Computed values

We ran r²SCAN on a (110) slab of Zn$_{2}$GaO$_{2}$N (space group Cmc2$_{1}$, no. 36) (outermost layer ZnGaON, subsurface ZnGaON, from the bulk band edges) and found that its surface ionization potential (IP) is 6.21 eV.
We ran PBEsol on Sb substituting for S (site 1 of 2) in a sheet of ZrS2Br2 (8.33% Sb) (remark: doubtful) and found that its ionization potential (IP) is 5.40 eV.
We ran r2SCAN+rVV10 on a (210) slab of In$_{3}$GaSb$_{4}$ (indium gallium antimonide) (space group P$\bar{4}$3m, no. 215) (outermost layer Sb, subsurface InGa, from the bulk band edges) and found that its surface ionization potential (IP) is 4.56 eV.
When a (001) slab of CoSb$_{2}$S$_{2}$O$_{4}$F$_{12}$ (space group P$\bar{1}$, no. 2) (outermost layer F, subsurface F and O, from the bulk band edges) is calculated with r2SCAN+U+rVV10, the surface ionization potential (IP) is 8.67 eV.
When a (10$\bar{1}$3) slab of CsCu$_{3}$S$_{2}$ (cesium copper sulfide) (space group P$\bar{3}$m1, no. 164) (outermost layer half a plane of CsCu$_{2}$, subsurface S, from the bulk band edges) is calculated with r2SCAN+rVV10, the surface ionization potential (IP) is 4.52 eV.
We ran r²SCAN on a (010) slab of Ca$_{2}$ZrO$_{4}$ (calcium zirconium oxide) (space group Pbam, no. 55) (outermost layer O, subsurface Ca, from the bulk band edges) and found that its surface ionization potential (IP) is 5.05 eV.
We ran r2SCAN+rVV10 on a (20$\bar{1}$) slab of Cd$_{3}$Tl$_{2}$Sb$_{3}$ (cadmium thallium antimonide) (space group C2/m, no. 12) (outermost layer Tl, subsurface Cd, from the bulk band edges) and found that its surface ionization potential (IP) is 4.22 eV.
We ran HSE06 on substitutional phosphorus on the tellurium site (P$_\text{Te}$) in a sheet of MoSeTe (sublattice concentration 1/12) (remark: doubtful) and found that its ionization potential (IP) is 5.40 eV.
When a (11$\bar{2}$0) slab of hexagonal monocalcium aluminate (outermost layer Ca$_{6}$O$_{6}$, subsurface O, from the bulk band edges) is calculated with r²SCAN, the surface ionization potential (IP) is 5.63 eV.
When the (110) surface of SeO2 (space group P42/mbc) (ending in half a plane of O over half a plane of Se, half a plane of O, half a plane of Se, 2 O, half a plane of O and Se, from the bulk band edges) is calculated with HSE06, the surface ionization potential (IP) is 9.23 eV.
When a (103) slab of Ag$_{3}$Ga$_{2}$AlSe$_{6}$ (silver gallium aluminum selenide) (space group I$\bar{4}$, no. 82) (outermost layer 3 Se, subsurface GaAl$_{2}$, from the bulk band edges) is calculated with r²SCAN, the surface ionization potential (IP) is 5.83 eV.
When a (11$\bar{2}$0) slab of InGa$_{2}$AlP$_{4}$ (indium gallium aluminum phosphide) (space group P3m1, no. 156) (film thickness 9.8 Å) is calculated with r²SCAN, the surface ionization potential (IP) is 5.67 eV.
We ran r²SCAN on a (010) slab of matteuccite (NaHSO$_{4}$·H$_{2}$O) (outermost layer O (out of HO), subsurface H (out of HO) and H, from the bulk band edges) and found that its surface ionization potential (IP) is 7.83 eV.
We ran r²SCAN on the (01-1) surface of La5Gd3O12 (space group P1) (ending in LaO over O, from the bulk band edges) and found that its surface ionization potential (IP) is 4.44 eV.
We ran r²SCAN on a (100) slab of Fr$_{2}$HgF$_{2}$Cl$_{2}$ (space group I4/mmm, no. 139) (film thickness 12.4 Å) and found that its surface ionization potential (IP) is 5.60 eV.
We ran r2SCAN+rVV10 on a (110) slab of Cd$_{3}$ZnTe$_{4}$ (cadmium zinc telluride) (space group P$\bar{4}$3m, no. 215) (outermost layer Te, subsurface 2 Cd, from the bulk band edges) and found that its surface ionization potential (IP) is 5.47 eV.
When the (001) surface of CsBa2Cr2F11 (space group I4/mmm) (ending in half a plane of CsF over Cr, from the bulk band edges) is calculated with r2SCAN+U, the surface ionization potential (IP) is 5.98 eV.
When the (110) surface of ZnBeTe2 (space group I-42d) is calculated with r2SCAN+rVV10, the surface ionization potential (IP) is 5.47 eV.
When the (100) surface of MgPb2SSe2 (space group Imm2) (10.2 Å film) is calculated with LDA, the surface ionization potential (IP) is 4.38 eV.
When a (001) slab of calcium magnesium pyrophosphate (CaMgP$_{2}$O$_{7}$) (space group P$\bar{1}$, no. 2) (outermost layer 2 O, subsurface O, from the bulk band edges) is calculated with HSE06, the surface ionization potential (IP) is 8.64 eV.
We ran r2SCAN+rVV10 on a (110) slab of HgZnSe$_{2}$ (mercury zinc selenide) (space group Pna2$_{1}$, no. 33) (outermost layer Se, subsurface Zn, from the bulk band edges) and found that its surface ionization potential (IP) is 5.66 eV.
We ran r2SCAN+rVV10 on a (100) slab of Bi$_{3}$InSn$_{2}$Se$_{8}$ (bismuth indium tin selenide) (space group C2/m, no. 12) (outermost layer Sn, subsurface 2 Se, from the bulk band edges) and found that its surface ionization potential (IP) is 4.66 eV.
We ran r2SCAN+rVV10 on a (103) slab of Sr$_{4}$Bi$_{2}$O (strontium bismuth oxide) (space group I4/mmm, no. 139) (outermost layer half a plane of Sr, subsurface Bi, from the bulk band edges) and found that its surface ionization potential (IP) is 2.17 eV.
When a (010) slab of MgCdSeS (space group Pca2$_{1}$, no. 29) is calculated with r²SCAN, the surface ionization potential (IP) is 6.52 eV.